Zr₅Pb₃O (space group P6₃/mcm, no. 193) | DFT-r2SCAN | formation energy per atom -0.9 eV atom⁻¹
Cs₂SCl₄Br₂ (space group I4/mmm, no. 139) | DFT-r2SCAN | formation energy per atom -1.2 eV atom⁻¹
Ti₄RuGe (space group P2₁/m, no. 11) | DFT-r2SCAN | formation energy per atom -0.5 eV atom⁻¹
CaIn6Bi (space group Cmmm) | DFT-r2SCAN | formation energy per atom -0.2 eV atom⁻¹
chalcopyrite Ga₀.₅Al₀.₅As (space group I4̄2d, no. 122) | HSE06+D3 | formation energy per atom -0.5 eV atom⁻¹
CdZn₃STe₃ (space group R3m, no. 160) | r2SCAN+D3(BJ)-ATM | formation energy per atom -0.6 eV atom⁻¹
Zn₃Ti₂O₇ (space group Cmc2₁, no. 36) | DFT-r2SCAN | formation energy per atom -2.4 eV atom⁻¹
AgIO3 (space group Pca21) | DFT-HSE06 | formation energy per atom -0.2 eV atom⁻¹; vs experimental value: formation enthalpy -171.1 kJ/mol, or -0.3547 eV/atom (298 K)
TaV₂C₂ (space group R3̄m, no. 166) | RPA@r2SCAN | formation energy per atom -0.6 eV atom⁻¹
Sc₅Ni₂Si (space group I4/mcm, no. 140) | DFT-r2SCAN | formation energy per atom -0.5 eV atom⁻¹
MoNiIr (space group Imm2, no. 44) | DFT-r2SCAN | formation energy per atom -0.2 eV atom⁻¹
Hf₃W₂C₂N₃ (space group R3m, no. 160) | DFT-PBEsol | formation energy per atom -0.9 eV atom⁻¹